orthorhombic InVO$_4$ [Pnc2] was studied in DFT (r2SCAN), where its per-atom electron population of the occupied O(2p) states equals 4.8 and its O 2p-band center vs. VBM (occupied states) equals -2.32 eV.
hexagonal Pd$_6$BiSb$_2$ [P$\bar{6}$2m] was studied in DFT (r2SCAN), where its per-atom electron population of the occupied Pd(4d) states equals 9.4, its occupied Pd 4d band centre relative to E$_F$ equals -3.17 eV, its per-atom electron population of the occupied Bi(6s) states equals 1.7, its occupied Bi 6s band centre relative to E$_F$ equals -11.70 eV, its per-atom electron population of the occupied Bi(6p) states equals 3.2 and its occupied Bi 6p band centre relative to E$_F$ equals -4.31 eV.
Within r2SCAN+rVV10, monoclinic BaAg$_2$SiTeSe$_3$ [Cm] is found to have a per-atom electron population of the occupied Ag(4d) states of 9.9, an Ag 4d-band center vs. VBM (occupied states) of -4.26 eV, a per-atom electron population of the occupied Ba(5p) states of 6.0, a Ba 5p-band center vs. VBM (occupied states) of -13.82 eV, a per-atom electron population of the occupied Si(3p) states of 2.3 and a per-atom electron population of the occupied Te(5s) states of 1.8.
Within r2SCAN+U, triclinic Ni$_2$Mn$_3$Ti(PO$_4$)$_6$ [P1] is found to have a per-atom electron population of the occupied P(3p) states of 1.0, a P 3p-band center vs. VBM (occupied states) of -6.01 eV, a per-atom electron population of the occupied O(2p) states of 5.0 and an O 2p-band center vs. VBM (occupied states) of -3.82 eV.
triclinic C$_{10}$H$_{20}$N$_2$O$_3$ [P1] was studied in r2SCAN+rVV10, where its per-atom electron population of the occupied N(2p) states equals 3.8 and its N 2p-band center vs. VBM (occupied states) equals -4.73 eV.
Within DFT (r2SCAN), monoclinic Ti$_4$CN$_3$ [P2/c] is found to have a per-atom electron population of the occupied Ti(3d) states of 2.5, an occupied Ti 3d band centre relative to E$_F$ of -4.04 eV, a per-atom electron population of the occupied C(2p) states of 3.4, an occupied C 2p band centre relative to E$_F$ of -4.05 eV, a per-atom electron population of the occupied N(2p) states of 4.2 and an occupied N 2p band centre relative to E$_F$ of -5.27 eV.
Within DFT (r2SCAN), tetragonal Ho1 Ni10 Si2 [P4/nmm, tetragonal] is found to have a per-atom electron population of the occupied Ho(5d) states of 2.4, an occupied Ho 5d band centre relative to E$_F$ of -3.07 eV, a per-atom electron population of the occupied Ni(3d) states of 8.9, an occupied Ni 3d band centre relative to E$_F$ of -1.99 eV, a per-atom electron population of the occupied Si(3p) states of 3.1 and an occupied Si 3p band centre relative to E$_F$ of -4.83 eV.
rhombohedral Ni$_3$Cu$_2$ [R$\bar{3}$m] was studied in DFT (r2SCAN), where its per-atom electron population of the occupied Ni(3d) states equals 8.8, its occupied Ni 3d band centre relative to E$_F$ equals -2.03 eV, its per-atom electron population of the occupied Cu(3d) states equals 9.8 and its occupied Cu 3d band centre relative to E$_F$ equals -3.03 eV.
Within DFT (r2SCAN), hexagonal ZrRhGa [P$\bar{6}$2m] is found to have a per-atom electron population of the occupied Ga(4p) states of 2.3 and an occupied Ga 4p band centre relative to E$_F$ of -2.89 eV.
tetragonal BaNiGa$_6$ [P4/mmm] was studied in DFT (r2SCAN), where its per-atom electron population of the occupied Ba(5p) states equals 5.9, its occupied Ba 5p band centre relative to E$_F$ equals -13.40 eV, its per-atom electron population of the occupied Ni(3d) states equals 8.9, its occupied Ni 3d band centre relative to E$_F$ equals -1.90 eV, its per-atom electron population of the occupied Ga(4s) states equals 1.1 and its occupied Ga 4s band centre relative to E$_F$ equals -6.50 eV.
monoclinic SbPOF$_8$ [P2$_1$/c] was studied in r2SCAN+rVV10, where its per-atom electron population of the occupied Sb(5s) states equals 0.6, its Sb 5s-band center vs. VBM (occupied states) equals -6.78 eV, its per-atom electron population of the occupied Sb(5p) states equals 0.8, its Sb 5p-band center vs. VBM (occupied states) equals -3.56 eV, its per-atom electron population of the occupied P(3p) states equals 0.9 and its P 3p-band center vs. VBM (occupied states) equals -5.75 eV.
rhombohedral Y$_2$MgP [R$\bar{3}$m] was studied in r2SCAN+rVV10, where its per-atom electron population of the occupied Y(4d) states equals 2.2, its occupied Y 4d band centre relative to E$_F$ equals -1.80 eV, its per-atom electron population of the occupied P(3p) states equals 3.9 and its occupied P 3p band centre relative to E$_F$ equals -2.93 eV.
tetragonal Bi$_3$O$_2$S$_3$ [I4/mmm] was studied in r2SCAN+rVV10, where its per-atom electron population of the occupied Bi(6s) states equals 1.9, its Bi 6s-band center vs. VBM (occupied states) equals -9.93 eV, its per-atom electron population of the occupied Bi(6p) states equals 1.6, its Bi 6p-band center vs. VBM (occupied states) equals -4.38 eV, its per-atom electron population of the occupied O(2p) states equals 4.9 and its O 2p-band center vs. VBM (occupied states) equals -3.91 eV.
Within r2SCAN+rVV10, monoclinic Ba$_2$YSe$_3$ [C2/m] is found to have a per-atom electron population of the occupied Ba(5p) states of 6.0, an occupied Ba 5p band centre relative to E$_F$ of -14.44 eV, a per-atom electron population of the occupied Y(4d) states of 1.9, a per-atom electron population of the occupied Se(4p) states of 5.1 and an occupied Se 4p band centre relative to E$_F$ of -4.11 eV.
Within DFT (r2SCAN), orthorhombic Au$_3$In$_2$Ga [Cmcm] is found to have a per-atom electron population of the occupied Ga(4s) states of 1.4, an occupied Ga 4s band centre relative to E$_F$ of -6.36 eV, a per-atom electron population of the occupied Ga(4p) states of 2.2 and an occupied Ga 4p band centre relative to E$_F$ of -3.68 eV.
Within DFT (r2SCAN), tetragonal La$_2$Mg$_2$Rh$_4$B [I4/mmm] is found to have a per-atom electron population of the occupied La(5d) states of 2.3, an occupied La 5d band centre relative to E$_F$ of -2.98 eV, a per-atom electron population of the occupied La(4f) states of 0.2, an occupied La 4f band centre relative to E$_F$ of -2.26 eV, a per-atom electron population of the occupied Rh(4d) states of 8.4 and an occupied Rh 4d band centre relative to E$_F$ of -2.75 eV.